First-principles data

WNb (space group Cmmm) by DFT (r2SCAN) → lowest q = 0 optical phonon frequency ν_opt (minus sign if imaginary) 170.9 1/cm, average linear thermal expansion coefficient at 300 K 5.522 10⁻⁶/K, Grüneisen coefficient at a temperature of 300 K 1.716, Cp (300 K) 48.22 J/(mol K), entropy S at T = 298.15 K 63.64 J/(mol K)
Sc2S3 (space group Immm) by DFT (PBEsol) → lowest q = 0 optical phonon frequency ν_opt (minus sign if imaginary) 117.2 1/cm, average linear thermal expansion coefficient at 300 K 9.946 10⁻⁶/K, Grüneisen coefficient at a temperature of 300 K 0.971, Cp (300 K) 113.10 J/(mol K), entropy S at T = 298.15 K 133.50 J/(mol K); vs expt.: Sc2S3 (Fddd): standard entropy 29.5 cal/(mol K) (298 K)